Calculated properties

Crystal & Symmetry & Functional & Remark & Result \\
\hline
Sr2Zn2As3 & C2/m & DFT (PBE) & - & net moment 0.00 μB/formula unit \\
C1 S2 Ta1 Ti1 & P3m1 & r2SCAN+rVV10 & - & magnetic moment 0.00 μB/formula unit \\
Fe1 Ge2 La1 Mn1 & I$\bar{4}$m2 & HSE03 & other calculations of this phase find no net moment & magnetic moment 6.99 μB per formula unit \\
F1 O3 Sb1 Te1 & P2$_{1}$ & r2SCAN+D4 & - & total spin moment 0.00 μB/formula unit \\
Cr1 F2 & P4/nbm & DFT (PBE) & - & magnetic moment 0.00 μB/formula unit \\
Al3 Mn1 Y1 & Pnma & DFT (PBE) & - & net magnetic moment 1.92 μB/formula unit \\
Nb3 O13 V3 & Cm & r2SCAN meta-GGA & - & magnetic moment 0.00 μB/formula unit \\
Ni1 Si1 Ta1 & Pnma & DFT (PBE) & - & net moment 0.00 μB per formula unit \\
Cu1 Dy1 Pb1 & F$\bar{4}$3m & PBEsol+SOC & another spin order may be lower & net magnetic moment 4.70 μB per formula unit \\
In1 Lu2 Pt2 & P4/mbm & r2SCAN meta-GGA & - & net moment 0.00 μB per formula unit \\
Cr1 Hf1 N3 Ti1 & P3m1 & DFT (PBE) & another spin order may be lower & total magnetic moment per formula unit 1.98 μB \\
Mn1 O3 P1 & C2/m & HSE06 hybrid DFT & - & total magnetic moment 0.00 μB/formula unit \\
Co1 Ge2 La1 & Cmcm & r2SCAN meta-GGA & - & net moment 0.00 μB per formula unit \\
Nb5 Se8 Sn1 & C2/m & r2SCAN meta-GGA & - & total spin moment 0.00 μB/formula unit \\
K1 La1 O6 Zr2 & Cm & r2SCAN meta-GGA & - & total magnetic moment 0.00 μB per formula unit \\
Br6 Mg1 V1 & R$\bar{3}$ & DFT (PBEsol) & another spin order may be lower & total magnetic moment 1.00 μB per formula unit \\
Co5Ni & P-62m & r2SCAN+rVV10 & - & total magnetic moment 9.46 μB per formula unit \\
Y4Mo4O11 & Pbam & r2SCAN+U & - & total spin moment 0.00 μB/formula unit \\
C15 NpFe$_{2}$ & Fd$\bar{3}$m & DFT (PBE) & - & magnetic moment per formula unit 0.29 μB \\
Mn9 Sc1 W2 & C2 & r2SCAN meta-GGA & - & total spin moment 0.00 μB per formula unit \\
Ca2 O1 S1 & R$\bar{3}$m & HSEsol & - & magnetic moment 0.00 μB/formula unit \\
P1 Sb2 Sn4 & R$\bar{3}$m & r2SCAN+rVV10 & - & total spin moment per formula unit 0.00 μB \\
Fe1 Mo1 V2 & P4/mmm & r2SCAN meta-GGA & - & net moment per formula unit 0.63 μB \\
Ge2 Ni2 Np1 & I4/mmm & HSE06 hybrid DFT & not the ground state & net moment 3.71 μB/formula unit \\
As16 Be15 Mg1 P16 Si16 & P1 & r2SCANh & - & total magnetic moment 0.00 μB per formula unit \\
Ca2 Cu1 O3 & Immm & HSE06 hybrid DFT & in its own antiferromagnetic order & total spin moment 0.00 μB per formula unit \\
Ca1 Mg2 N6 Zr3 & R3m & r2SCAN meta-GGA & - & magnetic moment 0.00 μB per formula unit \\
Au1 Hf1 Tl1 & F$\bar{4}$3m & r2SCAN meta-GGA & - & total magnetic moment 0.00 μB per formula unit \\
Ca2 Ni1 Pd2 & Immm & r2SCAN meta-GGA & - & magnetic moment 0.00 μB per formula unit \\
NiZrN & P4/nmm & r2SCAN meta-GGA & - & magnetic moment 0.00 μB/formula unit \\
Al1 F6 Li3 & R3 & r2SCAN meta-GGA & - & magnetic moment 0.00 μB/formula unit \\
Co2 Ge3 O8 & C2/m & HISS & other calculations of this phase find no net moment & total spin moment 6.00 μB per formula unit \\